{"compound": "ordered Mg0.2Hg0.8Se0.2Te0.8", "space_group": "Imm2", "method": "PET-OMat-S (machine-learned potential)", "lowest q = 0 optical phonon frequency ν_opt (minus sign if imaginary) [cm^-1]": 19.54}
{"compound": "MgZrZn", "space_group": "P4/nmm", "method": "hybrid DFT (HSE06)", "lowest q = 0 optical phonon frequency ν_opt (minus sign if imaginary) [cm^-1]": 82.67}